Simulation summary

[DFT (r2SCAN)] GeS2 in I-42d, Cu substituting for Ge, 1 in 10: net spin moment of the cell = 0.999 μB, largest spin moment on one atom = 0.130 μB
[DFT (r2SCAN)] TiTaN in P4/nmm, neutral N vacancy, N-rich: formation energy = 3.70 eV
[DFT (r2SCAN)] Pb2ClF5 in I4mm: lowest optical phonon at the zone centre (negative if imaginary) = -41.06 cm⁻¹
[r2SCAN+rVV10] TaWMo2Se8 in P-6m2, +3% biaxial strain in the (0001) plane: volume = 22.1 Å³ per atom
[DFT (r2SCAN)] Rh2PtGa2 in P-3m1: reflectance (450 nm) = 51 %, reflectance (550 nm) = 54 %, reflectance (633 nm) = 55 %, reflectance (650 nm) = 56 %
[DFT (r2SCAN)] C1b MnNiSb: states at Fermi level with spin-orbit coupling = 0.29 per eV per atom
[DFT (r2SCAN)] Ba2SrAl2SnO9 in P-3m1, +2.25% biaxial strain in the (0001) plane (remark: doubtful): energy relative to the unstrained cell = 11.52 meV/atom
[DFT (r2SCAN)] Y2C in P63/mmc: states at the Fermi level = 0.41 per eV per atom
[r2SCAN shifted to the HSE06 gap + SOC] WMoTe4 in P-6m2: refractive index at 589 nm (across c) = 4.85, refractive index at 589 nm (along c) = 3.93
[vdW-DF3-opt1] Li2CdTe2 in P21/m: mean electron effective mass = 0.30 electron masses
[DD-RSH-CAM] MgZn3O4 in Cm, Al on Zn's site, site 2a at 0.75 0 0.41: transition level above valence band (+1/0) = 4.68 eV, transition level below conduction band (+1/0) = 0.05 eV
[DFT (LDA)] chalcopyrite CuGaSe2 in I-42d: calculated band gap = 0.00 eV [observed: band gap = 1.68 eV (chalcopyrite, 300 K)]
[DFT (r2SCAN)] LaNiCu2 in Cmcm: resistivity times mean free path along worst axis = 25.9 ×10⁻¹⁶ Ω m²
[DFT-PBEsol] SrMg5 in F-43m: resistivity at 300 K = 15.6 μΩ cm
[r2SCAN+rVV10] Fd-3m Ti2C(100)/Pnma NiSi(111): work of separation = 3.47 J/m², shortest distance across = 1.87 Å, contact potential = -0.687 eV
[r2SCAN with HSE06 band edges] α-quartz-type AlPO4, nitrogen replacing oxygen, site 6c at 0.16 0.74 0.78: zero phonon line (electron capture at charge 0) = 4.00 eV, relaxation energy (electron capture at charge 0) = 1.31 eV, mean phonon energy (electron capture at charge 0) = 99 meV, lower bound on the Huang Rhys factor (electron capture at charge 0) = 13.3, emission peak if radiative (electron capture at charge 0) = 2.69 eV
[hybrid DFT (HSE06)] Na2Mn(SO4)2 in C2/c, (111) slab, Na-terminated, with O beneath, from the bulk band edges: surface ionization energy = 6.21 eV
[r2SCAN with HSE06 band edges] Sr3Ge2B6O16 in P-1, antimony replacing germanium: transition level above valence band (0/-1) = 3.58 eV, transition level below conduction band (0/-1) = 3.03 eV
[r2SCAN, against HSE06's band edges] PbS2 in I4/mcm, iron interstitial defect: defect's acceptor level, above the valence-band top = 0.16 eV, defect's deepest level, from the nearer band edge = 0.16 eV
[DFT (r2SCAN)] RbHo(SO4)2 in P-3: distance to the next valence band = 0.00 eV
[DFT-PBEsol] Y2CoPdC in P4/mmm, +2% biaxial strain in the (001) plane, other dimensions held: density of states within about 0.2 eV of the Fermi level = 0.481 states/eV per atom, energy relative to the unstrained cell = 11.64 meV/atom, mean in-plane stress, positive in tension = 5.260 GPa
[DFT (r2SCAN)] C15 CaIr2: site moments (Ir) = 0.24 μB
[DFT (r2SCAN)] ZrCo3Rh4 in P4/mmm: bulk modulus = 208 GPa
[DFT-PBEsol] Ca7In3O2 in Cmmm, neutral vacant indium site (next to 10 Ca and 2 In), 24-atom cell (remark: doubtful: it relaxed to a cell whose proportions differ from the given one's by over 8%): density of states within about 0.4 eV of the Fermi level = 0.440 states/eV per atom